When NaBeAs (sodium beryllium arsenide) (space group P-6m2) is calculated with r2SCAN (remark: doubtful: two programs disagree under PBEsol), the orientation-averaged phonon thermal conductivity at 300 K is 9.768 W/mK, the lattice thermal conductivity perpendicular to the c axis at 300 K is 13.18 W/mK and the average lattice thermal conductivity of the isotopically pure crystal at 300 K is 9.768 W/mK.
Measurements on Ce(CO3)F (P-62c) find a refractive index of 1.717 (bastnaesite). When bastnäsite-(Ce) (cerium(III) carbonate fluoride) is calculated with r2SCAN+U shifted to the HSE06 gap, the static refractive index n(0) is 1.70, the ion-clamped dielectric constant is 2.90, the real refractive index (589 nm) is 1.72, the optical anisotropy Δn in the long-wavelength limit is 0.067, the birefringence value (Δn) at λ = 589 nm is 0.070 and the Abbe's number is 75.
We ran r2SCAN on Co2PS3 (space group P21) and found that its largest atom-resolved magnetic moment is 0.90 Bohr magnetons, its J_s is 0.14 T, its absolute DOS spin polarization at E_F is 100 % and its energetic preference for ferromagnetism over the lowest-lying alternative ordering is 15.3 meV per magnetic atom.
We ran SevenNet-0 (machine-learned potential) on CdSiF6 (space group R-3) (+1% biaxial strain in the (10-10) plane) and found that its lowest optical phonon frequency at Γ (imaginary shown as negative) is 92.43 cm⁻¹.
When SrCa2Sn3Te6 (strontium calcium tin telluride) (space group C2/m) is calculated with HSE06, the computed minimum direct energy gap is 1.56 eV, the computed fundamental gap including spin–orbit effects is 1.37 eV and the computed direct gap E_g,dir with spin-orbit coupling included is 1.37 eV.
We ran r2SCAN on Nb4SiC2 (space group Cmcm) and found that its compression modulus is 239 GPa.
When the Cu-In compound Cu3In (space group Pm-3m) is calculated with PBEsol, the formation enthalpy is 0.0 eV per atom.
When Sc4Rh7Ge6 (scandium rhodium germanide) (space group Im-3m) is calculated with PBEsol, the DOS near E_F (about ±0.4 eV) is 0.436 states/eV per atom.
We ran r2SCAN+U+rVV10 on cobalt tetrachloroaluminate (space group C2/c) and found that its specific heat c_v at 298 K is 0.617 J g⁻¹ K⁻¹.
When ZrCu3Ge2 (zirconium copper germanide) (space group C2/m) is calculated with r2SCAN, the ħω_p is 3.75 eV, the Fermi-surface rms average of v_F is 5.80 ×10⁵ m/s, the λ × ρ_0 is 21.1 ×10⁻¹⁶ Ω m², the ħω_p,min is 3.36 eV, the ω_p,max is 4.16 eV and the ρ × λ (best axis) is 17.7 ×10⁻¹⁶ Ω m².
When the (101) surface of AgPb4O4Cl (space group P4/n) (ending in Pb over Pb and, on the other side, ending in Pb over OCl and AgPb) is calculated with r2SCAN+rVV10, the surface energy averaged over both terminations is 0.50 J/m² and the half the trace of the mean surface stress tensor (tensile positive) is 0.3 N/m.
We ran r2SCAN on LaCoGe3 (lanthanum cobalt germanide) (space group I4mm) and found that its σ_abs/V for a small spherical nanoparticle in water at λ = 400–700 nm is 12 μm²/μm³ and its σ_abs/V for a small spherical nanoparticle in water at λ = 700–1350 nm is 3.7 μm²/μm³.
We ran HSE06 on LaScNi2Ga2 (space group P-3m1) and found that its DOS near E_F (about ±0.2 eV) is 0.577 states/eV per atom.
When holes in zinc-blende gallium monophosphide is calculated with PBEsol on HSE06 bands with spin–orbit coupling (remark: The power factor isn't converged with the carriers' mesh of wavevectors), the DOS effective mass including valley degeneracy at 300 K is 0.87 m_0, the 300 K effective density of states of the band is 2.0 ×10¹⁹ per cm³, the modelled thermoelectric power at 1 × 10¹⁸ carriers/cm³ and 300 K is 440 μV/K, the modeled (S²σ)_max at 300 K is 28 μW/(cm K²), the ion-clamped dielectric constant is 9.50 and the total dielectric constant (electronic + ionic) is 11.5.
When hafnium germanate (space group Pmmm) is calculated with r2SCAN, the computed electronic band gap is 1.9 eV.
When the Mg-Zn-In compound Mg6ZnIn (space group P-6m2) is calculated with r2SCAN, the width of the photon-energy range with hyperbolic dispersion is 0.00 eV and the ⟨ε_2^inter⟩ (800–2500 nm) is 76.